crystal, symmetry, system, method, third-order force as a percentage of the second-order force for classical thermal displacements, percent 4-phonon contribution to τ⁻¹ of heat-carrying phonons, Wigner coherence term as a percentage of total κ_L
CaSr2Se3, "P-3m1, No. 164", for T = 600 K, r2SCAN+rVV10, 25, 21, 5
Cu2YO4, "C2/c, No. 15", for T = 300 K, r2SCAN, 16, 3, 2
GeAs, "R3m, No. 160", for T = 600 K, r2SCAN+rVV10, 21, 17, 0.00
HfMnCuS4, "Imma, No. 74", for T = 600 K, r2SCAN, 29, 19, 15
InGeAsS, "P3m1, No. 156", for T = 600 K, r2SCAN+rVV10, 24, 19, 1
LiLa2VO6, P-1, at 600 K, r2SCAN, 22, 11, 27
NaCl-type NaH, -, for T = 300 K, r2SCAN, 23, 28, 1
CrSbO4, "Cmmm, No. 65", for T = 300 K, r2SCAN+U, 13, 4, 0.00